According to DFT (r2SCAN), the zinc manganese sulfide ZnMnS2 (P3m1, #156) has a bulk modulus K of 68 GPa.

At the DFT (r2SCAN) level, LaY3In4 (Pmma) shows a ΔHf of -0.6 eV per atom.

According to r2SCAN+rVV10, the vanadium fluoride VF5 (P21, #4) has an average QTAIM charge of V of 2.61 e and an average QTAIM charge of F of -0.52 e.

According to hybrid DFT (HSE06), a Si-on-Te antisite defect in Cu2SiTe3 (Cc, #9) (4a site at (0.38, 0.08, 0.13)) (remark: further charges may be stable) has a trap level Et − Ev (0/-1) of 0.03 eV, a trap depth Ec − Et (0/-1) of 0.84 eV, a trap level Et − Ev (-1/-2) of 0.11 eV and a trap depth Ec − Et (-1/-2) of 0.76 eV.

According to DFT (r2SCAN), the strontium chromium nitride Sr5Cr2N6 (C2/c, #15) has a ⟨ωph⟩ of 295 cm⁻¹, a Debye temperature θD from the average phonon frequency of 566 K, a largest gap in the phonon spectrum of 71 cm⁻¹, a zero-point energy of 54.9 meV atom⁻¹ and a constant-volume specific heat capacity at 298 K of 0.424 kJ/(kg K).

At the DFT (r2SCAN) level, AgAlSiO4 (I-4) shows a VB1–VB2 splitting of 0.47 eV.

At the DFT (r2SCAN) level, the Y-Zn-In compound Y2ZnIn (Fm-3m, #225) shows a CIELAB lightness of 79, a colour parameter a* of 1, a b* (CIELAB color) of -1 and a C* value in CIELAB color space of 1.

According to Boltzmann equation in the hybrid HSE06, Sn4GeSi3 (P-43m) (temperature: 300) has an average lattice thermal conductivity at 300 K from the Boltzmann transport equation (HSE06) of 69.32 W/(m·K), a phonon thermal conductivity κph in the direction where it is lowest, from the Boltzmann equation with HSE06 at 300 K of 69.32 W/(m·K), a κL anisotropy (max/min) at 300 K from the HSE06 phonon BTE of 1.00, a mean relative phonon linewidth at 300 K (HSE06) of 0.3 % and an off-diagonal share of the lattice thermal conductivity at 300 K in an HSE06 BTE calculation of 0.27 %.

According to DFT (r2SCAN), the scandium gallium germanide Sc3Ga4Ge2 (P-62m, #189) has a Sc 3d contribution to N(EF) in states per eV per Sc atom of 0.79, a Ga 4s contribution to N(EF) in states per eV per Ga atom of 0.046, a Ga 4p contribution to N(EF) in states per eV per Ga atom of 0.14, a Ge 4s contribution to N(EF) in states per eV per Ge atom of 0.010 and a Ge 4p contribution to N(EF) in states per eV per Ge atom of 0.12.

At the DFT (r2SCAN) level, La3MgPt8 (R3m) shows a Vzz at the Mg nucleus of -0.56 ×10²¹ V/m², a (Vxx − Vyy)/Vzz at the Mg site of 0.00, an absolute value of the nuclear quadrupole coupling constant of magnesium of 2.71 MHz and a highest Mg NQR frequency of 0.813 MHz.

According to DFT (r2SCAN), the zirconium tin selenide Zr5Sn3Se (P63/mcm, #193) has a resistivity–mean free path product along the worst axis of 46.8 ×10⁻¹⁶ Ω m².

According to r2SCAN+rVV10 with HSE06 band edges, N on S's site in Ta2PdS6 (C2/m) (site 4i at 0.34 0 0.46, in the growth that favours it most) has a formation energy with the Fermi level at midgap of 2.06 eV.

According to DFT (r2SCAN), the Mg-Ag-Ga compound Mg4AgGa2 (Cmmm, #65) has a Drude plasma energy ħΩ_p of 6.51 eV, an rms band velocity at the Fermi level of 10.4 ×10⁵ m/s, a ρ0λ product of 12.6 ×10⁻¹⁶ Ω m², a minimum plasma frequency of 5.73 eV, a largest principal plasma frequency of 7.50 eV and a product of resistivity and electron mean free path along the most favourable axis of 10.6 ×10⁻¹⁶ Ω m².

At the DFT (r2SCAN) level, Zr3Ir2CuZnAl2 (Amm2, #38) shows a Zr 4d contribution to N(EF) in states per eV per Zr atom of 0.53, an Ir 5d contribution to N(EF) in states per eV per Ir atom of 0.42, a Cu 3d contribution to N(EF) in states per eV per Cu atom of 0.079, a Zn 3d contribution to N(EF) in states per eV per Zn atom of 0.008 and an Al 3p contribution to N(EF) in states per eV per Al atom of 0.32.

At the DFT (r2SCAN) level, the Sc-on-Al or Sc-on-In substitutional defect at the interface of In0.5Al0.5As on (001) InP (1.43 x 10^14 cm^-2) shows an interface segregation energy with respect to a bulk-like site in InP of -0.01 eV, an interface segregation energy with respect to a bulk-like site in In0.5Al0.5As of -0.17 eV, a partitioning energy (bulk In0.5Al0.5As minus bulk InP) of 0.16 eV and a change in the band discontinuities ΔEv and ΔEc (In0.5Al0.5As minus InP) of 0.00 eV.

According to r2SCAN+rVV10, Ge34Se26Te40 glass (remark: a learned potential made the glass; this method failed its lab check; its conductivities tend to be low) has a thermal conductivity (Allen-Feldman, 300 K) of 0.135 W/(m·K) and a thermal diffusivity D at T = 300 K of 0.110 mm²/s.

At the DFT (r2SCAN) level, CaAl2Si2O8 (P-3c1) shows a 11 component of the elastic stiffness tensor in Voigt notation of 197 GPa, a 12 component of the elastic stiffness tensor in Voigt notation of 84.9 GPa, a 13 component of the elastic stiffness tensor in Voigt notation of 56.1 GPa, a 33 component of the elastic stiffness tensor in Voigt notation of 168 GPa, a 44 component of the elastic stiffness tensor in Voigt notation of 38.5 GPa and a 14 component of the elastic stiffness tensor in Voigt notation of 3.4 GPa.

According to hybrid DFT (HSE06), Cs3Mg2GeBr9 (P-3m1, #164) has a theoretical direct band gap of 3.84 eV and a theoretical band-gap energy (incl. SOC) of 3.21 eV.

According to hybrid DFT (HSE06), the ytterbium osmium oxide Yb3Os2O10 (C2/m, #12) has a max. abs. magnetic moment per Yb atom (within atomic spheres) of 0.98 μB, a max. abs. magnetic moment per Os atom (within atomic spheres) of 0.79 μB and a max. abs. magnetic moment per O atom (within atomic spheres) of 0.16 μB.

At the hybrid DFT (HSE06) level, a (101)-oriented surface of strontium hafnium vanadium oxide SrHfV2O8 (C2/m, #12) (terminated by 2 O, with 2 O and V beneath, from the bulk band edges) shows a surface ionization potential of 8.5 eV.

According to DFT (r2SCAN), Hg3AsS4Cl (P63mc, #186) (remark: without LO-TO splitting) has a highest-frequency Γ mode without LO–TO splitting of 384 cm⁻¹.

According to DFT-PBEsol, ordered Mg0.5Zn0.5Sc (P4mm, #99) has a Debye temperature ΘD from the average sound velocity of 384.5 K.

At the DFT (r2SCAN) level, CuGeAsTe (Pca21) (temperature: 300) shows a four-phonon contribution to the total scattering rate of heat-carrying phonons at 300 K (BTE, r2SCAN) of 11.2 % and a phonon mean free path at 50% cumulative lattice thermal conductivity at 300 K (BTE, r2SCAN) of 107.6 nm.

According to DFT (r2SCAN), ordered Ta2.5Nb0.5Re2(105) surface (P4/mmm, #123) has an E_surf of 3.2 J/m^2.

At the r2SCAN+U level, Fr2VOF4·H2O (C2/c, #15) shows a net magnetization of 0.064 T.

At the r2SCAN+rVV10 level, the silver indium gallium telluride Ag2InGaTe4 (I-4, #82) shows a √⟨u_c²⟩ of Te at 298 K of 0.135 Å and a root mean square atomic displacement (Te, ⊥ c, 298 K) of 0.129 Å.

According to r2SCAN + spin-orbit coupling, Ag2CdGeTeSe3 (Cm, #8) (remark: The undoped crystal's own electrons and holes change the coefficient by 10 μV/K or more up to 10¹⁸ per cm³ at 300 K, up to 10¹⁹ at 600 K and up to 10²⁰ at 900 K, and the second set's often at heavier doping and lower temperature too. Those values, of which some even have their sign reversed, hang on the gap, and on giving electrons and holes the same relaxation time. r2SCAN usually makes a gap too narrow. HSE06 gives these bands a gap of 0.65 eV) has a σ3/τ (undoped, 300 K) of 0.032 ×10¹⁸ per Ω m s, a σ3/τ (undoped, 600 K) of 0.47 ×10¹⁸ per Ω m s and a σ3/τ (undoped, 900 K) of 1.4 ×10¹⁸ per Ω m s.

At the DFT-PBEsol level, In2SnTe4S (P1, #1) shows a mean atomic volume of 36 Å^3/atom.

At the r2SCAN+D3(BJ)-ATM level, the barium gallium niobium oxide Ba2GaNbO6 (Fm-3m, #225) ((111) biaxial strain, ε = -1.5%) shows a static k value of 27.

According to DFT (r2SCAN), the Rh-Pd-Pt compound Rh4PdPt2 (R-3m, #166) has a 11 component of the elastic stiffness tensor in Voigt notation of 421 GPa, a 12 component of the elastic stiffness tensor in Voigt notation of 183 GPa, a 13 component of the elastic stiffness tensor in Voigt notation of 154 GPa, a 33 component of the elastic stiffness tensor in Voigt notation of 419 GPa, a 44 component of the elastic stiffness tensor in Voigt notation of 107 GPa and a 14 component of the elastic stiffness tensor in Voigt notation of 29.1 GPa.

According to r2SCAN+rVV10, amorphous Ge50Sb20Te30 (remark: a learned potential made the glass) has a mass density of 5.57 g/cm3.

According to the study of a defect (r2SCAN, against HSE06's band edges, with one trapped carrier's self-interaction removed), N replacing O in lithium platinum rhodium oxide LiPtRhO4 (P21/m, #11) has a formation energy of the defect with the Fermi level at mid-gap, under growth conditions that favour it of 2.21 eV.